Co2AgCu3Ca4O4S4 (space group C222) by GGA-PBEsol => unit cell volume (36 atoms) 507.3 Å³
InCu5Sb (space group P4/mmm) by HSE => volume of the conventional unit cell 111.2 Å³, number of formula units Z 1, volume per atom 15.89 Å³
LiY6Ag (space group P-6m2) by r²SCAN => unit cell volume (8 atoms) 229.5 Å³
H8N2IBr (space group P4mm) by r2SCAN+D3(BJ) => unit cell volume 147.8 Å³, number of atoms in the cell 12
FeK2Cl6 (space group I4/mmm) by GGA-PBE => unit cell volume 478.3 Å³, number of formula units Z 2
ZnSrF4 (space group Cmc2_1) by r²SCAN => unit cell volume (Z = 4) 328.1 Å³
disodium peroxide (space group P-62m) by r2SCAN0 => unit-cell volume 142.3 Å³, number of formula units Z 3
Cu5MnO4 (space group C2/m) by r2SCAN+U => unit cell volume 1930 Å³, number of atoms in the cell 160
tantalum(IV) sulfide (space group P-6c2) by r2SCAN+rVV10 => volume of the unit cell 854.7 Å³, number of atoms in the cell 42, volume per atom 20.35 Å³
Ag2S2O7 (space group P-1) by r2SCAN+rVV10 => volume of the unit cell (22 atoms) 274.1 Å³
vacancy-ordered double perovskite cesium hexabromopalladate by r2SCAN+rVV10 => unit cell volume (Z = 4) 1178 Å³, volume per atom 32.72 Å³
WNbMo3 (space group R3m) by r²SCAN => volume of the conventional unit cell (hexagonal axes, 15 atoms) 241.2 Å³
MnCrF5 (space group C2/c) by r2SCAN+U => unit cell volume 361.8 Å³, number of atoms in the cell 28
CoErYGe2 (space group C2/m) by GGA-PBE => unit cell volume (Z = 4) 391.8 Å³
AgMo4 (space group I4/m) by PET-OMat-S (machine-learned potential) => volume of the unit cell 161.8 Å³, number of atoms in the cell 10
Pt2MnSe6 (space group P-31m) by r²SCAN => volume of the conventional unit cell (9 atoms) 209.7 Å³, volume per atom 23.30 Å³
bcc niobium metal by GGA-PBEsol => unit cell volume 35.41 Å³, number of atoms in the cell 2
CuAuCdGeS3Te (space group P1) by r²SCAN => unit cell volume (Z = 1) 185.5 Å³
NaNd2FeO6 (space group P21) by r2SCAN+U => volume of the conventional unit cell 259.8 Å³, number of atoms in the cell 20, volume per atom 12.99 Å³
AuSCl (space group P-1) by r2SCAN+D3(BJ) => cell volume (6 atoms) 142.2 Å³
Pb3Se2Te (space group C2/m) by GGA-PBEsol => volume of the unit cell (12 atoms) 360.3 Å³
In2Pt6N (space group Fm-3m) by PET-OMat-S (machine-learned potential) => cell volume (36 atoms) 574.5 Å³
GaFeMnO4 (space group Imma) by r2SCAN+U => unit cell volume 304.6 Å³, number of atoms in the cell 28
NbAlMg4O8 (space group F-43m) by PET-MAD-S 1.6 (machine-learned potential) => unit cell volume (Z = 4) 584.2 Å³, volume per atom 10.43 Å³